DFT (r2SCAN) run on Gd5Y11O24 (P1) finished: electrons per atom (filled shells, Gd 5d) = 1.2, band centre from the valence band top (filled shells, Gd 5d) = -2.05 eV, electrons per atom (filled shells, Gd 4f) = 7.1, band centre from the valence band top (filled shells, Gd 4f) = -1.79 eV, electrons per atom (filled shells, Y 4d) = 1.2, band centre from the valence band top (filled shells, Y 4d) = -2.04 eV
r2SCAN+rVV10 with HSE06 band edges run on BaYCuTe3 (Cmcm), substitutional fluorine on the tellurium site, site 8f at 0 0.36 0.56, in the growth that favours it most finished: formation energy with Fermi level in mid gap = 1.83 eV
r2SCAN+U run on Mn2O3F (Amm2) finished: electron mass (along c) = 0.47 m_e, electron mass (along a) = 2.8 m_e
r2SCAN+rVV10 run on Y4AgTe3 (Cmmm) finished: elastic constant (C11) = 99.0 GPa, elastic constant (C12) = 23.3 GPa, elastic constant (C13) = 71.3 GPa, elastic constant (C22) = 144 GPa, elastic constant (C23) = 16.6 GPa, elastic constant (C33) = 105 GPa
r2SCAN+rVV10 run on P63/mmc Ta2AlC(0001) on F-43m GaSb(110) finished: shortest distance across = 2.60 Å, interface dipole = 0.99 eV
DFT (r2SCAN) run on Li2Ga2GeS6 (Fdd2) finished: static permittivity = 9.3
DFT (PBEsol) run on YTaCo4B4 (P4/mmm), neutral vacancy on the boron sublattice (5-fold site), 40-atom cell finished: density of states within about 0.4 eV of the Fermi level = 0.620 states/eV per atom
r2SCAN+rVV10 shifted to the HSE06 gap run on C18H24N6O6S2 (P-1) finished: refractive index at 589 nm (at 16° from b) = 1.63, refractive index at 589 nm (at 19° from a) = 1.81, refractive index at 589 nm (at 13° from c) = 1.91
DFT (r2SCAN) run on TaTi2 (Fd-3m) finished: bulk modulus = 138 GPa
r2SCAN shifted to the HSE06 gap run on RhAsSe (Pca21) finished: theoretical onset above band gap = 0.55 eV, onset of direct absorption at 10 per μm = 2.12 eV, direct absorption at 589 nm = 9.1 per μm, efficiency of an ideal solar cell 0.5 μm thick by direct absorption = 15.0 %
r2SCAN+U run on Li2Ni3RhO8 (C2/m) finished: largest spin moment within a sphere = 1.54 μB
PET-MAD-S 1.6 (machine-learned potential) run on Ra2YPO6 (Fm-3m) finished: bulk modulus = 135 GPa